First-principles data

MnFe [P4/mmm, tetragonal] by MEAM (force field) → volume of the conventional unit cell 24.17 Å³, number of atoms in the cell 2
K4Cu4SeS3 [Imm2] by PBEsol → volume of the conventional unit cell 519.2 Å³, number of formula units Z 2
Li₆CSe [P6̄m2, hexagonal] by PBE → volume of the conventional unit cell 110.3 Å³, number of atoms in the cell 8
Y₃TiCo₈ [R3m, rhombohedral] by r2SCAN (remark: doubtful) → volume of the conventional unit cell (hexagonal axes) 527.4 Å³, number of formula units Z 3